Compound & Symmetry & System & Theory & Remark & Unpaired electrons (charge 0) & Unpaired electrons (charge -1) \\
\hline
LaB3O6 & C2/c & Mg on La's site & r2SCAN with HSE06 band edges & further charges may be stable & 1 & 0.00 \\